DFT results

Y2Pt [Pnma] was studied in r²SCAN, where its shear modulus equals 25 GPa and its E equals 66 GPa.
Conduction electrons in Na<sub>3</sub>InCl<sub>6</sub> [P-31c, No. 163] was studied in r2SCAN+SOC, where its Seebeck coefficient at 300 K and a carrier concentration of 1e+18 cm⁻³ equals -463 uV/K, its Seebeck coefficient at 300 K and a carrier concentration of 1e+19 cm⁻³ equals -269 uV/K and its Seebeck coefficient at 300 K and a carrier concentration of 1e+20 cm⁻³ equals -101 uV/K.
Within r2SCAN with HSE06 band edges, a vacant hydrogen site in B1 lithium hydride (under the most favorable growth conditions for the defect) is found to have a formation energy at the VBM for charge state +1 of -2.21 eV, a formation energy at the VBM for charge state 0 of 0.61 eV and a formation energy at the VBM for charge state -1 of 4.66 eV.
Sc<sub>2</sub>PSe [Pmmn, No. 59] was studied in PBEsol, where its density of states within about 0.2 eV of the Fermi energy equals 0.324 states/eV per atom, its G<sub>Hill</sub> equals 62.78 GPa, its isotropic Young's modulus in the Voigt–Reuss–Hill (VRH) scheme equals 154.4 GPa, its VRH Poisson's ratio equals 0.230, its longitudinal wave velocity of the polycrystalline aggregate equals 6.386 km/s and its speed of sound (shear waves, polycrystal) equals 3.783 km/s.